{"formula": "BaNb2O4", "sg": "Pbcm", "xc": "r²SCAN", "G-modulus [GPa]": 65.7, "Young's modulus E [GPa]": 172, "Poisson ratio (ν)": 0.31, "D_calc [g/cm^3]": 6.42, "bulk modulus B [GPa]": 153, "universal anisotropic index": 3.6}
{"formula": "Ba2BiInS5", "sg": "Cmc21", "case": "at 600 K", "xc": "r²SCAN+rVV10", "median free path of the heat carriers [nm]": 10, "thermal-conductivity-weighted median phonon group velocity [km/s]": 1.8, "median relaxation time τ of the heat carriers [ps]": 5.5}
{"formula": "C14 HfAl2", "xc": "r²SCAN", "elastic constant C11 [GPa]": 271, "elastic constant C12 [GPa]": 54.0, "elastic constant C13 [GPa]": 63.9, "elastic constant C33 [GPa]": 247, "elastic constant C44 [GPa]": 97.1}
{"formula": "CaTa4O11", "sg": "P6322", "case": "electrons", "xc": "HSE06+SOC", "Seebeck coefficient S at T = 600 K and doping concentration 1e+18 cm⁻³ [uV/K]": -740, "Seebeck coefficient S at T = 600 K and doping concentration 1e+19 cm⁻³ [uV/K]": -541, "Seebeck coefficient S at T = 600 K and doping concentration 1e+20 cm⁻³ [uV/K]": -345, "Seebeck coefficient S at T = 600 K and doping concentration 1e+21 cm⁻³ [uV/K]": -161}
{"formula": "LiFeAs2O7", "sg": "C2", "xc": "r²SCAN+U", "formation energy [eV atom⁻¹]": -1.68}
{"formula": "Al10Ge2O19", "sg": "Cmc2_1", "case": "phosphorus-for-oxygen substitution (P(O)) (site 15 of 15), 1 in 38", "xc": "HSE", "remark": "doubtful: two programs disagree under PBEsol", "calculated energy of the lowest unoccupied state relative to the highest occupied state [eV]": 1.680, "total spin moment ms of the cell [μ_B]": 1}
{"formula": "K3Ba2PaS6", "sg": "C2/m", "xc": "r²SCAN+rVV10", "a-axis hole effective mass [m₀]": 1.6, "hole mass along the b-axis [m₀]": 1.9, "hole effective mass perpendicular to the ab plane [m₀]": 11}
{"formula": "a-TiO2–La2O3–Al2O3 (68.4 mol% TiO2, 23.7 mol% La2O3, 7.9 mol% Al2O3)", "xc": "r²SCAN+rVV10", "remark": "a learned potential made the glass", "material density [g/cm^3]": 4.88}
{"formula": "Mg2CdZn2S5", "sg": "P1", "xc": "a fit to the RPA's screening (on r²SCAN's bands)", "screening parameter μ [Å⁻¹]": 1.23}
{"formula": "YMgAl", "sg": "P-62m", "case": "(11-21) surface", "xc": "r²SCAN", "E_surf [J/m²]": 1.19}
{"formula": "V6FeGa", "sg": "Amm2", "xc": "r²SCAN", "magnetization M [μB per atom]": 0.01}
{"formula": "CoRuF5", "sg": "C2/c", "xc": "r²SCAN+U", "Curie–Weiss temperature [K]": 2.4}